compound, symmetry, system, method, remark, result
CuPt5Mg2, I4/mmm, -, GGA-PBEsol, -, lowest optical phonon at the zone centre (negative if imaginary) 81.32 cm⁻¹; resistivity from phonons at 300 K (in the basal plane) 9.459 μΩ cm; resistivity from phonons at 300 K (along c) 10.12 μΩ cm; electron-phonon coupling constant λ 0.285; electrons' mean free path at 300 K 11.27 nm
TiTa2V3C6, P4mm, -, GGA-PBEsol, -, density of states within about 0.4 eV of the Fermi level 0.475 states/eV per atom; shear modulus (Hill average) 219.4 GPa; Young's modulus (Hill average) 534.0 GPa; elastic constant C11 608.1 GPa; elastic constant C12 217.6 GPa; elastic constant C13 131.5 GPa
SnIrRhLaP, P4/nmm, -, r2SCAN meta-GGA, -, states at Fermi level with spin-orbit coupling 0.35 per eV per atom
La3BeAlS7, P63, "Al on Be's site, in the growth that favours it most", r²SCAN with HSE06 band edges, -, formation energy with Fermi level in mid gap -0.97 eV
tetragonal NbP(001)/hexagonal NbN(10-10) interface, -, -, r²SCAN+rVV10, -, shortest distance across 2.02 Å
ZrSn2, P6222, (11-21) surface, r2SCAN meta-GGA, -, surface energy 1.11 J/m²
RhScLiH6, F-43m, -, r2SCAN meta-GGA, -, density 3.75 g/cm³; energy above competing phases 20 meV/atom; cohesive energy 3.26 eV/atom; states at Fermi level 0.18 per eV per atom
In2MgSe2S2, R-3m, -, r²SCAN+rVV10, -, lattice thermal conductivity in its best direction at 300 K by the Boltzmann equation in r2SCAN 11.11 W/(m K); share of the lattice thermal conductivity in r2SCAN with dispersion forces at 300 K that is left in grains of 50 nm 47.9 %
PbUO8Se2, Pmc21, "Cl-for-O substitution, Wyckoff 4c, x = 0.35, y = 0.35, z = 0.61", r²SCAN with HSE06 band edges, -, zero phonon line (hole capture at charge 0) 2.54 eV; relaxation energy (hole capture at charge 0) 1.46 eV; mean phonon energy (hole capture at charge 0) 43 meV; classical barrier to nonradiative capture (hole capture at charge 0) 0.20 eV; emission peak if radiative (hole capture at charge 0) 1.08 eV; emission width at 300 K (hole capture at charge 0) 0.71 eV
Zn2AlTe4, P-42m, -, r²SCAN+rVV10, -, reflectance (450 nm) 23 %; reflectance (550 nm) 17 %; reflectance (633 nm) 12 %; reflectance (650 nm) 11 %
R-3m RbSmSe2(0001) on F-43m InP(111)B, -, -, r²SCAN+rVV10, -, interface dipole -3.74 eV
Ga4ZnCu3Y2, P-4m2, -, r2SCAN meta-GGA, -, colour CIELAB (L*) 74; colour CIELAB (a*) 1; colour CIELAB (b*) 0.00; colour CIELAB (C*) 1
NbSr2O3N, Cmcm, -, r²SCAN with spin–orbit coupling, "The undoped crystal's own electrons and holes change the coefficient by 10 μV/K or more up to 10¹⁸ per cm³ at 900 K, and the second set's often at heavier doping and lower temperature too. Those values hang on the gap, and on giving electrons and holes the same relaxation time. r2SCAN usually makes a gap too narrow. HSE06 gives these bands a gap of 1.52 eV", undoped Seebeck coefficient with scattering by density of states (600 K) -486 μV/K; undoped Seebeck coefficient with scattering by density of states (900 K) -362 μV/K
trigonal La2O3(01-11)/monoclinic TaON(100), -, -, r²SCAN+rVV10 with HSE06 band edges, -, valence offset (film less substrate) -0.412 eV; conduction offset (film less substrate) 1.78 eV
Pr3Si2O7Cl3, P21, -, r2SCAN meta-GGA, 4f levels left out, energy above hull 1 meV/atom; density 4.81 g/cm³
Sc4C2TeS, P-6m2, -, r2SCAN meta-GGA, -, "electrons per atom (filled shells, Sc 3d) 1.7; band centre from the Fermi level (filled shells, Sc 3d) -2.97 eV; electrons per atom (filled shells, C 2p) 3.6; band centre from the Fermi level (filled shells, C 2p) -2.13 eV; electrons per atom (filled shells, Te 5s) 1.7; band centre from the Fermi level (filled shells, Te 5s) -11.93 eV"